Q: What does PET-OMAD, anharmonic (SCPH), on a structure that the potential relaxed and DFT didn't give for hexagonal AuNaTe (No. 194) (temperature: 600)?
A: The vibrational entropy at 600 K from SCPH with a machine-learning potential is 198.3 J/(mol K) and the SCPH stabilisation temperature with a machine-learned force field is 0.0 K.